Calculated properties

We ran DFT (r2SCAN) on SrCa3(CO3)4 in R32 (remark: has imaginary modes) and found that its electronic dielectric constant is 2.58, its refractive index is 1.61, its birefringence is 0.165, its sub-bandgap reflectance is 0.054, its electronic part of the polarisability (α_el) is 21.4 Å³ per formula unit and its largest ω_LO among the polar modes is 1576 1/cm.
When Mn3Ni in I4/mmm (at 2 GPa) is calculated with rMS-RPBEl (remark: doubtful), the total magnetic moment per atom is 0.6 Bohr magnetons per atom.
We ran r²SCAN + spin-orbit coupling on C4H4N6S4Zn in #19 and found that its spin splitting ΔE_VB is 0.00 meV and its conduction-band spin splitting is 2 meV.
We ran DFT (PBEsol) on Ag2O3 in Fdd2 and found that its ΔE_f is 0.0 eV atom⁻¹. Experimentally, it has a formation enthalpy of 33.9 kJ/mol (298 K).
We ran DFT (r2SCAN) on NaCoO2 in P4/nmm (remark: not the ground state) and found that its maximum local spin moment is 2.830 μ_B.
When As1 Eu4 Se3 in #139 is calculated with r²SCAN+rVV10, the imaginary part of the interband dielectric function at 3 eV is 4.0 and the imaginary part of the interband dielectric function at 5 eV is 6.0.
We ran PET-OMat-S (machine-learned potential) on Al1 Ga1 La1 Zn2 in #44 and found that its bulk elastic modulus is 72 GPa.
When Au3 C3 Nb2 Ta4 in #15 is calculated with DFT (r2SCAN), the Ta 5d PDOS per atom integrated over occupied states is 3.9, the mean energy of the filled tantalum 5d states measured from the Fermi level is -3.45 eV, the Nb 4d PDOS per atom integrated over occupied states is 4.1, the mean energy of the filled niobium 4d states measured from the Fermi level is -3.23 eV, the Au 5d PDOS per atom integrated over occupied states is 9.5 and the mean energy of the filled gold 5d states measured from the Fermi level is -4.89 eV.
When TlIn3H4S4 in P1 is calculated with SOGGA, the CBM effective mass is 0.30 m_e.
When Ag2 Al4 Sc3 in #12 is calculated with DFT (r2SCAN), the real part of the dielectric function at 633 nm is -2.7 and the imaginary part of the relative permittivity at 633 nm is 14.
We ran DFT (r2SCAN) on C2 Si1 V3 in #194 and found that its shear modulus is 134 GPa and its elastic modulus (E) is 338 GPa.
We ran WC on In1 Mg1 Pb1 Sn1 in #99 (remark: doubtful: it includes the strain energy of another functional's geometry) and found that its ΔE_f is -0.1 eV atom⁻¹.
When Mg on Si's site next to a vacancy of Si in 4H-SiC in P63mc is calculated with hybrid DFT (HSE06) (remark: Mg_Si–v_Si(-4) may not be converged; Mg_Si–v_Si can rearrange into a lower defect; shallow levels aren't counted), the most negative thermodynamically stable charge state is -4 e.
When a Mg self-interstitial (Mg_i) in ordered MgTe0.5Se0.5 in #8 (in the growth that favours it most) is calculated with r²SCAN+rVV10 with HSE06 band edges (remark: further charges may be stable), the formation energy in the +2 charge state with the Fermi level at the valence band maximum is -2.26 eV.
When CrNbS4 in P2/m is calculated with r²SCAN + spin-orbit coupling, the MCA constant is 0.048 MJ/m³ and the magnetocrystalline anisotropy energy is 0.036 meV per magnetic atom.
We ran hybrid DFT (HSE06) on C5H6N2O2S in P-1 and found that its calculated E_gap is 4.9 eV.